First-principles data

compound  symmetry  case  theory  remark  result
Zr2FeRh  P4/mmm  -  r²SCAN  -  ħω_p 4.49 eV; v_F,rms 4.86 ×10⁵ m/s; interconnect figure of merit ρλ 12.6 ×10⁻¹⁶ Ω m²; ω_p,min 4.15 eV; highest plasma frequency ω_p in any direction 4.64 eV; electrical resistivity times electron mean free path (ρ·λ) for transport along the best axis 11.4 ×10⁻¹⁶ Ω m²
O63.64Zr18.18Al18.18 glass  -  P on the O site (P_O)  HSE  this method missed its lab check; a learned potential made the glass; only 2 of 6 sites gave a value  standard deviation of the site distribution of vertical levels for the +1 to 0 transition, referenced to the valence band top 0.11 eV